Simulation summary

Task: estimate the r2SCAN meta-GGA result for SrCu2Ga3 (Cmcm).
Answer: interband ε2 (0.5 eV) 35, interband ε2 (0.75 eV) 23, interband ε2 (1 eV) 24, interband ε2 (1.25 eV) 40, interband ε2 (1.5 eV) 36 and interband ε2 (2 eV) 29

Task: estimate the r2SCAN meta-GGA result for MgTiZn2 (Fm-3m).
Answer: interband ε2 (3 eV) 10 and interband ε2 (5 eV) 15

Task: estimate the r2SCAN meta-GGA result for CaAg2Au9 (R-3m).
Answer: interband ε2 (0.5 eV) 42, interband ε2 (0.75 eV) 22, interband ε2 (1 eV) 28, interband ε2 (1.25 eV) 19, interband ε2 (1.5 eV) 21 and interband ε2 (2 eV) 12

Task: estimate the r2SCAN meta-GGA result for Sc4PdCuGa2 (R-3m).
Answer: interband ε2 (3 eV) 10 and interband ε2 (5 eV) 12

Task: estimate the r2SCAN meta-GGA result for Nb12PtSn3 (Pmmm).
Answer: interband ε2 (3 eV) 18 and interband ε2 (5 eV) 10

Q: What does r2SCAN meta-GGA give for LaIrSiH (P4/nmm)?
A: The interband ε2 (3 eV) is 9.4 and the interband ε2 (5 eV) is 7.1.

Q: What does r2SCAN meta-GGA give for MgIrZn2 (Fm-3m)?
A: The interband ε2 (3 eV) is 9.0 and the interband ε2 (5 eV) is 4.9.

Q: What does r2SCAN meta-GGA give for SmNiGa (Pnma)?
A: The interband ε2 (0.5 eV) is 88, the interband ε2 (0.75 eV) is 62, the interband ε2 (1 eV) is 42, the interband ε2 (1.25 eV) is 22, the interband ε2 (1.5 eV) is 18 and the interband ε2 (2 eV) is 21.

Task: estimate the r2SCAN meta-GGA result for Sc2Pt3In2 (C2/m).
Answer: interband ε2 (0.5 eV) 64, interband ε2 (0.75 eV) 38, interband ε2 (1 eV) 34, interband ε2 (1.25 eV) 24, interband ε2 (1.5 eV) 15 and interband ε2 (2 eV) 20

Task: estimate the r2SCAN meta-GGA result for BaPdPtIn5 (Imm2).
Answer: interband ε2 (0.5 eV) 36, interband ε2 (0.75 eV) 40, interband ε2 (1 eV) 46, interband ε2 (1.25 eV) 45, interband ε2 (1.5 eV) 37 and interband ε2 (2 eV) 18

Task: estimate the r2SCAN meta-GGA result for TaWSi4 (C2/m).
Answer: interband ε2 (0.5 eV) 17, interband ε2 (0.75 eV) 17, interband ε2 (1 eV) 17, interband ε2 (1.25 eV) 11, interband ε2 (1.5 eV) 9.3 and interband ε2 (2 eV) 11

Q: What does r2SCAN meta-GGA give for LaYPtCu (Amm2)?
A: The interband ε2 (3 eV) is 9.8 and the interband ε2 (5 eV) is 7.5.

Q: What does r2SCAN meta-GGA give for Sc6Pt5Al (P2/m)?
A: The interband ε2 (0.5 eV) is 71, the interband ε2 (0.75 eV) is 39, the interband ε2 (1 eV) is 30, the interband ε2 (1.25 eV) is 17, the interband ε2 (1.5 eV) is 12 and the interband ε2 (2 eV) is 9.2.

Task: estimate the r2SCAN meta-GGA result for ScRuSb2 (P4/nmm).
Answer: interband ε2 (3 eV) 13 and interband ε2 (5 eV) 8.2

Q: What does r2SCAN+rVV10 give for VMoS4 (P-6m2)?
A: The interband ε2 (3 eV) is 17 and the interband ε2 (5 eV) is 12.

Task: estimate the r2SCAN meta-GGA result for RhPdGa (I4mm).
Answer: interband ε2 (0.5 eV) 35, interband ε2 (0.75 eV) 34, interband ε2 (1 eV) 33, interband ε2 (1.25 eV) 32, interband ε2 (1.5 eV) 24 and interband ε2 (2 eV) 18